Calculated properties

compound	symmetry	case	functional	remark	result
Cr2 Pt3	I4/mmm	-	PBEsol	doubtful	largest local spin magnetic moment μ_spin 0.361 Bohr magnetons
Mg3 Nb2 O8	Cmce	absolute temperature 300 K	r2SCAN	-	median free path of the heat carriers 55 nm; median vg of heat-carrying phonons 3.7 km s⁻¹; median τ of heat-carrying phonons 14 ps
Ag1 Ca8 Zn3	P422	-	r2SCAN	-	formation energy per atom -0.2 eV/atom
K2 O2 Y1	P-3m1	-	PBEsol	-	resistivity ρ at 300 K 3 μΩ-cm
Zn2MgAl2	I4/mmm	-	vdW-DF-cx	-	average volume per atom 18 A^3/atom
Cu2 Ni1 Sn1	Pmmn	-	r2SCAN	-	tin 5p occupation number per atom 3.2; mean energy of the filled tin 5p states measured from the Fermi level -4.29 eV
Ce3PdPt2Sn3	P-62m	-	r2SCAN	-	platinum 5d occupation number per atom 8.9; mean energy of the filled platinum 5d states measured from the Fermi level -3.67 eV; tin 5s occupation number per atom 1.4; mean energy of the filled tin 5s states measured from the Fermi level -7.74 eV; tin 5p occupation number per atom 2.7; mean energy of the filled tin 5p states measured from the Fermi level -2.93 eV
O5 Ru1 Sr2	Pnma	99Ru Mössbauer spectrum	r2SCAN	-	δIS (Ru, rel. to Ru metal) 0.33 mm/s; Ru quadrupole interaction eQV_zz 0.78 mm/s; principal EFG component Vzz at the Ru site 10.1 ×10²¹ V/m²; asymmetry parameter η of the Ru EFG tensor 0.88
C4 Mn1 N1 Se5	C2/c	-	r²SCAN+D3(BJ)	-	directional harmonic mean hole mass ⟨1/mh*⟩⁻¹ 2.345 m_0
Rb2SrCr2O8	R-3m	-	HSE06	-	electronic dielectric constant 2.96; n 1.72; birefringence Δn 0.059; sub-bandgap reflectance 0.070; electronic polarisability 19.6 Å³ per formula unit
F-43m BeSe(110) on F-43m ZnS(110)	-	-	r²SCAN+rVV10 with dielectric-dependent hybrid r²SCAN band edges	-	valence band offset Ev(film) − Ev(substrate) 0.42 eV
Sr8ZnSn2	C2/m	-	r2SCAN	-	theoretical density 3.76 g cm⁻³